| Crystal | Symmetry | Case | Theory | Remark | Energy of substitution [eV] |
|---|---|---|---|---|---|
| monoclinic Au$_8$Ga$_3$Sn$_2$ | C2/m | substitutional Si impurity at the Ga site (8-fold site), 1 in 6 | r²SCAN | - | 0.74 |
| orthorhombic Pd$_7$CuP$_2$ | Fmmm | substitutional Au impurity at the Pd site (12-fold site), 1 in 21 | PBEsol | doubtful: it relaxed to a cell whose proportions differ from the given one's by over 8% | 0.03 |
| monoclinic ordered Sn$_{0.375}$Ge$_{0.375}$Si$_{0.25}$ | Pm | substitutional Sb impurity at the Sn site (next to 1 Ge, 1 Si and 2 Sn), 1 in 12 | HSE06 | doubtful: it includes the strain energy of another functional's geometry | 0.19 |
| NaCl-type GaN | - | substitutional Be impurity at the Ga site, 1 in 27 | PBEsol | - | 0.33 |